First-principles data

Q: What does HSE06+D3(BJ) give for GaInO3 (No. 36)?
A: The cell volume (20 atoms) is 243.9 Å³.

Q: What does PET-OMat-S (machine-learned potential) give for Ge2TiY2 (No. 127)?
A: The unit-cell volume is 218.6 Å³ and the number of atoms in the cell is 10.

Task: estimate the rev-vdW-DF2 result for ordered SnSSe0.5Te0.5 (No. 6).
Answer: unit cell volume (6 atoms) 156.6 Å³

Task: estimate the r2SCAN meta-GGA result for CuScY (No. 107).
Answer: volume of the unit cell (6 atoms) 135.1 Å³

Task: estimate the r2SCAN meta-GGA result for Au2Sc2Sn (No. 127).
Answer: volume of the unit cell 203.5 Å³, number of formula units Z 2 and volume per atom 20.35 Å³

Task: estimate the PET-OMat-S (machine-learned potential) result for CN3Nb3Ta (No. 99).
Answer: conventional cell volume 88.85 Å³ and number of atoms in the cell 8

Q: What does r²SCAN+rVV10 give for RbScSe4 (No. 125)?
A: The unit cell volume (12 atoms) is 309.8 Å³.

Task: estimate the DFT (PBEsol) result for ordered Ga0.5Al0.5Sb (No. 166).
Answer: cell volume (hexagonal axes) 277.6 Å³ and number of atoms in the cell 12

Task: estimate the HSE06 hybrid DFT result for Li2PbGeSe3S (Cm).
Answer: cell volume 377.6 Å³ and number of formula units Z 2

Task: estimate the vdW-DF-C09 result for barium silicide (No. 191).
Answer: volume of the conventional unit cell 74.59 Å³ and number of atoms in the cell 3

Q: What does PET-OMAD-S (machine-learned potential) give for molybdenum diarsenide (No. 12)?
A: The unit cell volume (12 atoms) is 198.5 Å³.

Task: estimate the DFT (PBEsol) result for La3Y3TaNbSe14 (P1).
Answer: volume of the conventional unit cell 558.1 Å³, number of formula units Z 1 and volume per atom 25.37 Å³

Q: What does r2SCAN meta-GGA give for Li3MgPt4Zn4 (Cm)?
A: The volume of the unit cell is 334.3 Å³ and the number of formula units Z is 2.

Task: estimate the r2SCAN meta-GGA result for Si3SrZn4 (No. 123).
Answer: unit cell volume (8 atoms) 144.6 Å³

Task: estimate the DFT (PBEsol) result for CdMgSSe (No. 160).
Answer: volume of the unit cell (hexagonal axes) 607.4 Å³ and number of formula units Z 6

Q: What does DFT (PBEsol) give for HgPbSe (No. 156)?
A: The cell volume V is 84.84 Å³ and the number of formula units Z is 1.

Q: What does DFT (PBE) give for Be15Cu2Sc2 (No. 12)?
A: The unit cell volume is 374.7 Å³ and the number of atoms in the cell is 38.

Task: estimate the PET-OMat-S (machine-learned potential) result for AlCuSc4Te8 (No. 111).
Answer: volume of the unit cell (Z = 1) 503.5 Å³ and volume per atom 35.97 Å³

Task: estimate the PET-MAD-S 1.6 (machine-learned potential) result for BiP3Sb2Sc6 (No. 12).
Answer: conventional cell volume 531.3 Å³ and number of formula units Z 2

Task: estimate the HSE06 hybrid DFT result for titanium(III) phosphide (No. 225).
Answer: cell volume 120.5 Å³, number of atoms in the cell 8 and volume per atom 15.07 Å³

Task: estimate the DFT-LDA result for SnZnSe2 (Pmmn).
Answer: unit cell volume 196.9 Å³ and number of formula units Z 2

Task: estimate the HSE06 hybrid DFT result for AuLiS2 (No. 12).
Answer: unit-cell volume 155.1 Å³ and number of atoms in the cell 8

Task: estimate the DFT (PBE) result for CSi3 (No. 156).
Answer: volume of the conventional unit cell (Z = 1) 59.66 Å³ and volume per atom 14.92 Å³

Q: What does HSE06+D3 give for 15R-zinc monosulfide?
A: The volume of the conventional unit cell (hexagonal axes, Z = 15) is 577.2 Å³.